orthorhombic Sr2Sc2Se5 [Cmc21] / DFT-r2SCAN / unit-cell volume: 967.7 Å³ / number of formula units Z: 4
tetragonal K2TlVSe4 [I-42m] / DFT-r2SCAN / unit-cell volume (16 atoms): 489.9 Å³
cubic VCr3 [Fm-3m] / DFT-r2SCAN / unit-cell volume (Z = 4): 186.3 Å³
rhombohedral Sb4Al3PAs6 [R3m] / r²SCAN+D3(BJ) / unit-cell volume (hexagonal axes): 1213 Å³ / number of formula units Z: 3 / volume per atom: 28.87 Å³
rhombohedral AlGaO3 [R3c] / PET-OMAD-S (machine-learned potential) / unit-cell volume (hexagonal axes, 30 atoms): 273.4 Å³
zincblende magnesium selenide / DFT (LDA) / unit-cell volume: 207.3 Å³ / number of atoms in the cell: 8
monoclinic In5GaP4Sb2 [Cm] / DFT-r2SCAN / unit-cell volume: 662.5 Å³ / number of atoms in the cell: 24
tetragonal Fr2CaAt4 [I4/mmm] / r²SCAN+rVV10 / unit-cell volume (14 atoms): 766.4 Å³
Cs4TaAsS3 [P1] / HSE06+D3 / unit-cell volume: 627.3 Å³ / number of atoms in the cell: 18
tetragonal Sc3ZnAlIn [I4/mmm] / r²SCAN+D3(BJ)+SOC / unit-cell volume: 470.8 Å³ / number of formula units Z: 4
tetragonal LaPtAsO [P4/nmm] / DFT-PBEsol / unit-cell volume: 145.0 Å³ / number of atoms in the cell: 8
monoclinic Mg2In2Te5 [P21] / DFT-PBE / unit-cell volume (18 atoms): 655.6 Å³
rhombohedral ordered Sn0.2Ge0.8S0.2Se0.8 [R3m] / DFT-HSE06 / unit-cell volume (hexagonal axes): 713.0 Å³ / number of atoms in the cell: 30
tetragonal TiSb2 (titanium diantimonide) [I4/mmm] / MS1 / unit-cell volume (6 atoms): 125.8 Å³
AuSiTe [C2/m] / r²SCAN+rVV10 / unit-cell volume: 289.3 Å³ / number of formula units Z: 4 / volume per atom: 24.11 Å³
monoclinic Tb3SnTe2 [C2/c] / r²SCAN+rVV10 / unit-cell volume: 706.3 Å³ / number of formula units Z: 4
Ta3Mo3C4 [P4mm] / DFT-r2SCAN / unit-cell volume (Z = 1): 122.0 Å³ / volume per atom: 12.20 Å³
fluorite-type tin dioxide / DFT (LDA) / unit-cell volume: 128.5 Å³ / number of formula units Z: 4
trigonal Ta3Co3Cu4 [P3m1] / PET-OMat-S (machine-learned potential) / unit-cell volume: 138.6 Å³ / number of formula units Z: 1
monoclinic Si (silicon) [P21/m] / DFT-r2SCAN / unit-cell volume (10 atoms): 210.9 Å³
tetragonal Pd5CuAg4 [P4/mmm] / DFT-r2SCAN / unit-cell volume (Z = 1): 154.5 Å³ / volume per atom: 15.45 Å³
triclinic CaZn2Ti2Ta2O12 [P-1] / DFT-HSE06 / unit-cell volume: 464.7 Å³ / number of atoms in the cell: 38
orthorhombic IrS2 (iridium disulfide) [Pnma] / DFT-PBEsol / unit-cell volume (24 atoms): 395.0 Å³ / volume per atom: 16.46 Å³
tetragonal Ti3Zn [I4/mmm] / DFT-r2SCAN / unit-cell volume: 128.5 Å³ / number of formula units Z: 2 / volume per atom: 16.06 Å³
monoclinic LiCuVF7 [C2] / r²SCAN+U / unit-cell volume (Z = 4): 441.6 Å³
hcp gadolinium [P63/mmc] / DFT-r2SCAN / unit-cell volume: 67.76 Å³ / number of atoms in the cell: 2
trigonal MgYSiGe2 [P3m1] / MS-B86bl / unit-cell volume: 108.3 Å³ / number of formula units Z: 1
tetragonal VTiCN [I41md] / DFT-PBEsol / unit-cell volume: 145.2 Å³ / number of atoms in the cell: 16 / volume per atom: 9.073 Å³
orthorhombic LaYMn2As2Te2 [Pmm2] / r²SCAN+rVV10 / unit-cell volume (Z = 1): 209.8 Å³ / volume per atom: 26.22 Å³
triclinic Cs9Ni8O17 [P-1] / DFT-r2SCAN / unit-cell volume: 1525 Å³ / number of atoms in the cell: 68 / volume per atom: 22.43 Å³
CaZrSb2 [R-3m] / MACE-MPA-0 (machine-learned potential) / unit-cell volume (hexagonal axes, 12 atoms): 339.2 Å³
Ti5Mo3 [P4/mmm] / DFT-PBEsol (remark: doubtful: it relaxed to a cell whose proportions differ from the given one's by over 8%) / unit-cell volume (Z = 1): 126.1 Å³ / volume per atom: 15.76 Å³